Simulation summary

compound, space group, method, result
tetragonal CoMnBaAs2, "P4/mmm, #123", DFT-r2SCAN, volume of the unit cell (Z = 4) 429.0 Å³
monoclinic Bi3TeSe6, "P21/m, #11", r²SCAN+rVV10, volume of the unit cell 606.6 Å³; number of formula units Z 2
tetragonal K2CsI3, "I4/mmm, #139", DFT-PBEsol, volume of the unit cell (12 atoms) 575.4 Å³; volume per atom 47.95 Å³
trigonal SiC, "P3m1, #156", DFT-PBEsol, volume of the unit cell (Z = 5) 104.1 Å³; volume per atom 10.41 Å³